DFT results

crystal, space group, functional, calculated VBM–CBM gap [eV]
Co4ScB4, "P42/nmc, no. 137", r2SCAN, 0.0